First-principles data

Crystal & Space group & Theory & Remark & Result \\
\hline
Ga1 Ni6 Ti1 & P4/mmm, no. 123 & PET-OMat-S (machine-learned potential) & - & cell volume V (Z = 1) 92.13 Å³ \\
Cd1 Se1 Te1 Zn1 & Pmm2, no. 25 & PBE+D3(BJ) & - & cell volume V 112.4 Å³; number of formula units Z 1 \\
Ag2 Ga1 Zr1 & Cmcm, no. 63 & r²SCAN & - & cell volume V (32 atoms) 588.5 Å³ \\
Bi2 Sn1 Te5 & C2/m, no. 12 & r2SCAN+rVV10 & - & cell volume V (64 atoms) 2170 Å³ \\
Co2 Ta1 & Fd-3m, no. 227 & r²SCAN & doubtful & cell volume V 308.1 Å³; number of atoms in the cell 24; volume per atom 12.84 Å³ \\
Bi4 Cs3 & Immm, no. 71 & r2SCAN+rVV10 & - & cell volume V 695.0 Å³; number of formula units Z 2; volume per atom 49.64 Å³ \\
Cd2HgZnS4 & R3m & vdW-DF-C09 & - & cell volume V (hexagonal axes) 572.9 Å³; number of formula units Z 3 \\
Cu1 Lu1 Pt2 & Fm-3m, no. 225 & PBE & - & cell volume V (Z = 4) 272.5 Å³ \\
Cu2 Ir1 & P-62m, no. 189 & r²SCAN & - & cell volume V (Z = 3) 116.4 Å³ \\
CsCl-type PdAl & - & PBEsol & - & cell volume V (Z = 1) 28.26 Å³; volume per atom 14.13 Å³ \\
MgThI2Br4 & C2/m & LDA & - & cell volume V (Z = 2) 552.6 Å³ \\
Co3 Gd1 Pt2 & P6/mmm, no. 191 & r²SCAN & - & cell volume V (6 atoms) 95.94 Å³; volume per atom 15.99 Å³ \\